{"formula": "MgCrTe2", "sg": "P-3m1", "xc": "r²SCAN", "volume of the unit cell [Å³]": 100.0, "number of formula units Z": 1, "volume per atom [Å³]": 25.01}
{"formula": "orthorhombic Hf3Ni4As4", "sg": "#71", "xc": "r²SCAN", "conventional cell volume [Å³]": 328.0, "number of atoms in the cell": 22, "volume per atom [Å³]": 14.91}
{"formula": "rhombohedral Ho3Cd8", "sg": "#166", "xc": "r²SCAN", "conventional cell volume (hexagonal axes) [Å³]": 766.9, "number of formula units Z": 3}
{"formula": "CoIrSb2Te2", "sg": "P21", "xc": "LDA+U", "cell volume V [Å³]": 245.1, "number of formula units Z": 2}
{"formula": "monoclinic GaAlN2", "sg": "#8", "xc": "GGA-PBEsol", "volume of the conventional unit cell [Å³]": 174.6, "number of formula units Z": 4, "volume per atom [Å³]": 10.91}
{"formula": "LiMn2Co2Sb2", "sg": "P-4m2", "xc": "r²SCAN", "conventional cell volume (7 atoms) [Å³]": 104.8}
{"formula": "bcc Fe", "sg": "Im-3m", "xc": "vdW-DF3-opt2", "volume of the unit cell [Å³]": 22.10, "number of atoms in the cell": 2}
{"formula": "BaSrCd2", "sg": "Fm-3m", "xc": "GGA-PBE", "volume of the conventional unit cell [Å³]": 580.9, "number of atoms in the cell": 16}
{"formula": "LuFeSi", "sg": "I4/mmm", "xc": "r²SCAN", "remark": "doubtful: it relaxed to a cell whose proportions differ from the given one's by over 8%", "volume of the unit cell (Z = 4) [Å³]": 204.7, "volume per atom [Å³]": 17.06}
{"formula": "HgZn3Se4", "sg": "P-43m", "xc": "PET-OMAD-S (machine-learned potential)", "conventional cell volume [Å³]": 190.7, "number of atoms in the cell": 8}
{"formula": "trigonal HgPbS", "sg": "#156", "xc": "HSE12s", "remark": "doubtful: it relaxed to a cell whose proportions differ from the given one's by over 8%", "conventional cell volume (Z = 1) [Å³]": 90.29}
{"formula": "cubic Zr6AgGa", "sg": "#200", "xc": "TM", "cell volume (Z = 1) [Å³]": 165.2}